{"formula": "CaP3", "sg": "C2/m", "xc": "r²SCAN shifted to the HSE06 gap", "calculated E_onset − Eg [eV]": 0.30, "lowest photon energy with direct absorption coefficient α_dir ≥ 10 μm⁻¹ [eV]": 2.26, "optical absorption coefficient for vertical transitions at a wavelength of 589 nm [per μm]": 8.6, "ideal solar conversion efficiency of a 0.5 micron thick PV cell without phonon-assisted absorption [%]": 15.4}
{"formula": "Zn0.76In0.24Ox glass", "xc": "r²SCAN+rVV10", "remark": "a learned potential made the glass", "ρ [g/cc]": 6.05}
{"formula": "YScIn6", "sg": "P4/mmm", "xc": "r2SCAN", "nearest-neighbour In–In distance [Å]": 3.17, "nearest-neighbour bond length d(Sc–In) [Å]": 3.17, "nearest-neighbour bond length d(Y–In) [Å]": 3.22}
{"formula": "Sc5Zn4Al", "sg": "P4/mmm", "xc": "r2SCAN", "Im ε_inter at ħω = 3 eV": 12, "Im ε_inter at ħω = 5 eV": 7.3}
{"formula": "Ni3TeSe", "sg": "P21/m", "xc": "r2SCAN", "46 component of the elastic stiffness tensor in Voigt notation [GPa]": -0.9}
{"formula": "V6PtSn", "sg": "Pm-3", "xc": "r2SCAN", "shear modulus G [GPa]": 86.0, "Young's modulus (Y) [GPa]": 217, "Poisson's ratio ν": 0.26, "mass density [g/cc]": 8.81, "incompressibility K [GPa]": 154, "universal anisotropy": 0.26}
{"formula": "PZT 40/60", "sg": "Pmm2", "xc": "r2SCAN", "energy above the convex hull [meV per atom]": 27, "cohesive energy per atom [eV per atom]": 5.88, "mass density [g/cc]": 7.76, "E_form (SOC) [eV per atom]": -2.533}
{"formula": "C16H20Cl2NiO10", "sg": "P-1", "xc": "r²SCAN+rVV10", "Bader partial charge averaged over Ni sites [e]": 1.38, "Bader partial charge averaged over H sites [e]": 0.30, "Bader partial charge averaged over C sites [e]": 0.35, "Bader partial charge averaged over O sites [e]": -1.24, "Bader partial charge averaged over Cl sites [e]": -0.25}
{"formula": "niobium sesquioxide", "sg": "R-3", "xc": "r²SCAN + spin-orbit coupling", "remark": "The undoped crystal's own electrons and holes change the coefficient by 10 μV/K or more up to 10¹⁸ per cm³ at 300 K, up to 10²⁰ at 600 K and up to 10²⁰ at 900 K, and the second set's often at heavier doping and lower temperature too. Those values hang on the gap, and on giving electrons and holes the same relaxation time. r2SCAN usually makes a gap too narrow. HSE06 gives these bands a gap of 0.49 eV", "Seebeck coefficient at zero doping and T = 300 K [uV/K]": 285, "Seebeck coefficient at zero doping and T = 600 K [uV/K]": 180, "Seebeck coefficient at zero doping and T = 900 K [uV/K]": 133}
{"formula": "(011) La4Al2O9 surface", "sg": "P21/c", "case": "terminated by O over O and 2 Al", "xc": "r2SCAN", "surface formation energy [J m-2]": 1.1}
{"formula": "Pbam Ti9Se2(010) on Cmcm BaPd(010)", "xc": "r²SCAN+rVV10", "work per unit area to separate the interface into two free surfaces [J m-2]": 1.32, "shortest film–substrate distance [Å]": 2.51, "interfacial contact potential [eV]": 1.86}
{"formula": "IGZO", "sg": "P2/m", "case": "defect pair of silicon replacing gallium and magnesium replacing zinc, modeled as an ordered alloy", "xc": "HSE06", "association energy (energy cost of separating the pair) for p-type limit, EF = Ev [eV]": 0.04, "association energy (energy cost of separating the pair) for EF = Ev + Eg/2 [eV]": 0.04, "association energy (energy cost of separating the pair) for n-type limit, EF = Ec [eV]": 0.04, "association energy (energy cost of separating the pair) for neutral defects [eV]": 0.04}
{"formula": "HfZrBr5Cl", "sg": "Cm", "xc": "rSCAN", "remark": "doubtful: it includes the strain energy of another functional's geometry", "ΔHf [eV per atom]": -1.7}
{"formula": "Ca2Al2Se5", "sg": "Ima2", "xc": "MACE-MPA-0 (machine-learned potential)", "lowest ω_opt(Γ) (< 0 if imaginary) [cm^-1]": 21.64}
{"formula": "Rb2Ag2ThSe4", "sg": "C2/m", "xc": "r²SCAN+rVV10", "energy offset between the first and second valence bands [eV]": 0.44}
{"formula": "La4GeBi", "sg": "C2/c", "xc": "r2SCAN", "ΔHf [eV per atom]": -0.7}
{"formula": "Ta4CrSi3", "sg": "I4/mcm", "case": "no spin", "xc": "r2SCAN", "atomic volume [Å³ per atom]": 15}
{"formula": "Y2Zn2Al", "sg": "Immm", "xc": "r2SCAN", "Bader partial charge averaged over Y sites [e]": 1.51, "Bader partial charge averaged over Zn sites [e]": -1.46, "Bader partial charge averaged over Al sites [e]": -0.09}
{"formula": "Ca5Si2N6", "sg": "C2/m", "case": "silicon monovacancy, Wyckoff position 4i (0.33, 0, 0.43), at the chemical potential limit that most favours the defect", "xc": "r²SCAN with HSE06 band edges", "formation energy at the VBM for charge state +4 [eV]": 1.52, "formation energy at the VBM for charge state +2 [eV]": 1.05, "formation energy at the VBM for charge state +1 [eV]": 2.53, "formation energy at the VBM for charge state -1 [eV]": 5.94, "formation energy at the VBM for charge state -2 [eV]": 7.90, "formation energy at the VBM for charge state -3 [eV]": 9.23}
{"formula": "Sn2TeSe", "sg": "Pm", "xc": "r²SCAN+rVV10", "mass density [g/cc]": 6.06, "energy relative to the most stable decomposition products [meV per atom]": 44, "cohesive energy per atom [eV per atom]": 3.37, "DOS at the Fermi level [per eV per atom]": 0.02}
{"formula": "La4IrPt", "sg": "C2/c", "xc": "r2SCAN", "ΔHf [eV per atom]": -0.8}
{"formula": "silicon aluminum boron oxynitride glass (Al/(Si+Al+B) = 0.11, B/(Si+Al+B) = 0.07, N/(N+O) = 0.1)", "xc": "r²SCAN with HSE06's shift", "remark": "a learned potential made the glass", "calculated Tauc optical gap [eV]": 6.403, "index of refraction at 633 nm": 1.546}
{"formula": "AuZn5", "sg": "P-62m", "case": "aluminum replacing zinc (next to 3 Au and 9 Zn), 20% Al doping", "xc": "r2SCAN", "remark": "doubtful", "lattice volume change on a per-atom basis [%]": 2.885}
{"formula": "Rb2ZrSi2O7", "sg": "P21/m", "xc": "r2SCAN", "me* along b [m_0]": 0.92, "electron effective mass along [101] [m_0]": 1.3, "effective mass of electrons at an angle of 13° to [10−1] [m_0]": 3.6}